Simulation summary

Calculations on Gd3NbO7(111) [Cmcm] on a GdNbO4(110) [C2/c] substrate with r2SCAN+rVV10 yield a work of separation W_sep of 3.04 J m-2 and a shortest interatomic distance across the interface of 2.21 Å.
With r2SCAN+rVV10, we obtain for RbBr(100) [Fm-3m] on a BaS3(001) [P-421m] substrate a work of separation W_sep of 0.169 J m-2, a shortest interatomic distance across the interface of 3.40 Å and an interfacial dipole energy of -0.291 eV.
With r2SCAN+rVV10, we obtain for CaCd2P2(0001) [P-3m1] on a SrSiO3(10-1) [C2/c] substrate a work of separation W_sep of 0.51 J m-2, a shortest interatomic distance across the interface of 2.19 Å and an interfacial dipole energy of 0.29 eV.
With r2SCAN+rVV10, we obtain for Cu3Ge(100) [Pmmn] on a NbRh3(111) [Pm-3m] substrate a work of separation W_sep of 4.27 J m-2, a shortest interatomic distance across the interface of 2.50 Å and a CPD of -0.204 eV.
With r2SCAN+rVV10, we obtain for Ni2Si(210) (Co2Si structure) with a Pt(001) overlayer (remark: this method failed its lab check) a work of separation W_sep of 4.11 J m-2, an effective work of adhesion min(W_sep, 2γ_metal) of 4.11 J m-2 and a contact angle θ of 50 °.
With r2SCAN+rVV10, we obtain for TiSi2(010) (C49 structure) with an Au(001) overlayer a work of separation W_sep of 2.79 J m-2, an effective work of adhesion min(W_sep, 2γ_metal) of 2.79 J m-2, a contact angle θ of 2 ° and an interlayer distance at the interface of 1.66 Å.
Calculations on VTc(110) [Pm-3m] on a ScTaO4(110) [P2/c] substrate with r2SCAN+rVV10 (remark: this method failed a lab check: work of separation) yield a work of separation W_sep of 1.92 J m-2.
Calculations on ScAl3(111) [Pm-3m] on a GeSe(100) [Pnma] substrate with r2SCAN+rVV10 (remark: this method failed a lab check: work of separation) yield a work of separation W_sep of 0.85 J m-2.